cubic perovskite BaNbO3 (Pm-3m) | MACE-MPA-0 (machine-learned potential) | cell volume 71.52 Å³ | number of formula units Z 1
InGaAlP3 (#156) | GGA-PBEsol | cell volume (6 atoms) 131.5 Å³
WCo2Ni (#139) | EAM (force field) (remark: doubtful: it relaxed to a cell whose proportions differ from the given one's by over 8%) | cell volume 96.67 Å³ | number of formula units Z 2
La2Mn7O10 (I-4m2) | r²SCAN+U | cell volume (Z = 2) 531.2 Å³ | volume per atom 13.98 Å³
Pb5HgSe6 (#12) | DFT-LDA | cell volume 630.7 Å³ | number of formula units Z 2 | volume per atom 26.28 Å³
ErFeO3 orthoferrite | B3LYP | cell volume 226.6 Å³ | number of atoms in the cell 20
Pb2SeTe (#166) | GGA-PBEsol | cell volume (hexagonal axes) 369.8 Å³ | number of formula units Z 3
Na2ScBiSe2S2 (P2/m) | SevenNet-0+D3(BJ) (machine-learned potential) | cell volume 182.3 Å³ | number of atoms in the cell 8